Simulation summary

Na2FeS2 (Ibam) was studied in r2SCAN shifted to the HSE06 gap, where its long-wavelength index of refraction equals 2.19, its electronic dielectric constant equals 4.78, its refractive index at 589 nm equals 2.45, its zero-frequency electronic birefringence Δn(0) equals 0.406, its birefringence at a wavelength of 589 nm equals 0.817 and its direct absorption onset at α = 1 μm⁻¹ equals 2.54 eV.